Calculated properties

hexagonal HfNbB4 (P6/mmm, hexagonal) by r2SCAN => colour CIELAB (L*) 78, colour CIELAB (a*) 5, colour CIELAB (b*) 11, colour CIELAB (C*) 12
monoclinic Ca3Cu2Ga4 (C2/m, monoclinic) by r2SCAN => mean Bader basin volume (Ca) 13.9 Å³, mean Bader basin volume (Cu) 21.8 Å³, mean Bader basin volume (Ga) 24.6 Å³
YFeGa5 (P4/mmm) by r2SCAN => electrons per atom (filled shells, Ga 4p) 2.0, band centre from the Fermi level (filled shells, Ga 4p) -3.54 eV
TiAuZn4 (P6/mmm) by r2SCAN => field gradient Vzz (Ti) -3.84 ×10²¹ V/m², field gradient's asymmetry (Ti) 0.18, quadrupole coupling size (Ti) 22.9 MHz, highest NQR line (Ti) 4.89 MHz, field gradient Vzz (Zn) 4.87 ×10²¹ V/m², field gradient's asymmetry (Zn) 0.05
ZnxSn1−xO (x = 0.75) (P63mc, hexagonal), random-alloy phase by HSE06 (remark: The cell didn't keep the structure that is given, since its atoms moved up to 1.8 Å from their sites, so its values are those of a distorted form) => calculated band gap with spin-orbit coupling 1.81 eV
sulphohalite (Na6(SO4)2ClF) by r2SCAN => vibrational free energy (50 K) 71 meV/atom, vibrational free energy (100 K) 69 meV/atom, vibrational free energy (200 K) 57 meV/atom, vibrational free energy (298 K) 38 meV/atom, vibrational free energy (600 K) -57 meV/atom, vibrational free energy (1000 K) -237 meV/atom
La2Pt2Si (Immm) by r2SCAN => interband ε2 (3 eV) 11, interband ε2 (5 eV) 10
trigonal Pt5SSe8Te (P3m1, trigonal), neutral Pt monovacancy (V_Pt) (site 5 of 5), 45-atom simulation cell, with respect to the elemental phases by LDA (remark: doubtful: it includes the strain energy of another functional's geometry) => defect formation energy 2.28 eV
trigonal Sc4In2O9 (P-3c1, trigonal), O monovacancy (V_O), 6f (0.31, 0, 0.25), growth limit minimizing the defect's ΔHf by r²SCAN with HSE06 band edges => formation energy with Fermi level at valence band top (charge +2) -3.64 eV, formation energy with Fermi level at valence band top (charge +1) -0.57 eV, formation energy with Fermi level at valence band top (charge 0) 2.80 eV, formation energy with Fermi level at valence band top (charge -1) 7.76 eV, formation energy with Fermi level at valence band top (charge -2) 12.75 eV
orthorhombic ZnVO(AsO4) (Pnma, orthorhombic) by r2SCAN => volume 12.9 Å³ per atom
monoclinic In(TeO3)Cl (P21/c, monoclinic), temperature: 300 K by r²SCAN+rVV10 => lattice thermal conductivity 4.3 W/(m K), isotopically pure lattice thermal conductivity 4.3 W/(m K), lattice thermal conductivity in 100 nm grains 2.7 W/(m K), lattice thermal diffusivity 2.1 mm²/s, isochoric heat capacity 2.07 MJ/(m³ K), heat capacity weighted anharmonic linewidth percent of frequency 2.2
trigonal ZnBeSe2 (P3m1, trigonal) by r2SCAN => highest phonon frequency 545 cm-1, highest longitudinal phonon frequency at gamma 545 cm-1, mean phonon frequency 227 cm-1, Debye temperature of the mean phonon frequency 436 K, widest phonon gap 106 cm-1, zero point energy 42.3 meV/atom